DFT results

PBEsol+DMFT predicts that orthorhombic Y5ScRh3Pd3 (space group Imm2, no. 44) has a Sommerfeld constant of 16.54 mJ/(mol K²). r2SCAN+rVV10 gives amorphous Si68Al19Zr13 oxide (remark: a learned potential made the glass; the cells have voids) a S_vib(300 K) of 1.80 k_B per atom and a zero-point energy of 97.2 meV per atom. r2SCAN gives orthorhombic Y6SiS4 (space group Cmcm, no. 63) an E_above_hull of 27 meV per atom, a cohesive energy of 5.58 eV per atom, a total density of states (TDOS) at E_F of 0.56 per eV per atom, an unrenormalized Sommerfeld coefficient γ_0 of 14.5 mJ/(mol K²) and a crystal density of 4.59 g/cm3. r2SCAN predicts that orthorhombic Mn2Co2GaGe (space group Pmc2_1, no. 26) has an E_above_hull of 72 meV per atom, a cohesive energy of 3.96 eV per atom, a total density of states (TDOS) at E_F of 0.46 per eV per atom, an unrenormalized Sommerfeld coefficient γ_0 of 6.54 mJ/(mol K²) and a crystal density of 8.07 g/cm3. r2SCAN gives orthorhombic TbAsSe (space group Pnma, no. 62) an E_above_hull of 0.0 meV per atom, a total density of states (TDOS) at E_F of 0.005 per eV per atom, an unrenormalized Sommerfeld coefficient γ_0 of 0.033 mJ/(mol K²) and a crystal density of 7.69 g/cm3. r2SCAN gives orthorhombic BaSr3Ca2 (space group Cmcm, no. 63) an E_above_hull of 78 meV per atom, a cohesive energy of 1.86 eV per atom, a total density of states (TDOS) at E_F of 0.62 per eV per atom, an unrenormalized Sommerfeld coefficient γ_0 of 8.76 mJ/(mol K²) and a crystal density of 2.50 g/cm3. r2SCAN predicts that Zn4Al (space group I4/m) has an E_above_hull of 38 meV per atom, a cohesive energy of 1.86 eV per atom, a total density of states (TDOS) at E_F of 0.28 per eV per atom, an unrenormalized Sommerfeld coefficient γ_0 of 3.35 mJ/(mol K²) and a crystal density of 6.49 g/cm3. r2SCAN gives tetragonal Mg3HfNi4 (space group P4/mmm, no. 123) an E_above_hull of 108 meV per atom, a cohesive energy of 3.95 eV per atom, a total density of states (TDOS) at E_F of 0.42 per eV per atom, an unrenormalized Sommerfeld coefficient γ_0 of 7.92 mJ/(mol K²), a crystal density of 6.95 g/cm3 and an E_form (SOC) of -0.191 eV per atom. r2SCAN+rVV10 gives Hg3AsS4Cl (space group P63mc) a phonon contribution to the entropy (T = 50 K) of 80.1 J/(mol K), a phonon contribution to the entropy (T = 100 K) of 161.1 J/(mol K), a phonon contribution to the entropy (T = 200 K) of 279.9 J/(mol K), a phonon contribution to the entropy (T = 298 K) of 360.0 J/(mol K), a phonon contribution to the entropy (T = 600 K) of 511.2 J/(mol K) and a phonon contribution to the entropy (T = 1000 K) of 624.6 J/(mol K). r2SCAN+rVV10 predicts that rhombohedral Mg2TeS (space group R3m, no. 160) has a phonon contribution to the entropy (T = 50 K) of 16.8 J/(mol K), a phonon contribution to the entropy (T = 100 K) of 44.0 J/(mol K), a phonon contribution to the entropy (T = 200 K) of 92.0 J/(mol K), a phonon contribution to the entropy (T = 298 K) of 126.8 J/(mol K), a phonon contribution to the entropy (T = 600 K) of 193.2 J/(mol K) and a phonon contribution to the entropy (T = 1000 K) of 243.2 J/(mol K). r2SCAN predicts that orthorhombic Zr2PdC (space group Cmcm, no. 63) has an E_above_hull of 54 meV per atom, a cohesive energy of 6.58 eV per atom, a total density of states (TDOS) at E_F of 0.55 per eV per atom, an unrenormalized Sommerfeld coefficient γ_0 of 5.20 mJ/(mol K²) and a crystal density of 7.79 g/cm3. PBEsol+DMFT predicts that rhombohedral SrCo3 (space group R-3m, no. 166) has a Sommerfeld constant of 95.28 mJ/(mol K²).